DFT results

With vdW-DF2, we obtain for cubic BaSnO3 in Pm-3m, #221 a formation energy from the elements of -2.38 eV/atom.
Calculations on SnTi2S6 in C2/m with HSE06 yield a computed Eg (direct) of 1.358 eV.